SnBa2CsS4Cl (P21/c) was studied in r2SCAN+rVV10, where its bulk modulus equals 33 GPa.

P4S6 (P21/m) was studied in r2SCAN+rVV10, where its bulk modulus equals 12 GPa.